According to r2SCAN+U, BaSrFeWO6 (C2) has a formation energy per atom of -2.67 eV per atom.

According to GGA-PBEsol, tetragonal Ag2CaGe2 (I4/mmm) (+2% [110] uniaxial strain, lateral dimensions fixed) has a lowest zone-center optical phonon frequency (negative if imaginary) of 55.98 1/cm.

At the r²SCAN level, crystalline PdTi/amorphous Al2O3, with 2 O/nm² at the interface (remark: a learned potential made the glass; this method failed its lab check) shows an effective metal work function of 4.287 eV.

At the r2SCAN+U level, tetragonal praseodymium chromate(V) (PrCrO4) (I4_1/amd) shows a largest sphere-integrated spin magnetic moment (4f moments omitted) of 0.75 Bohr magnetons.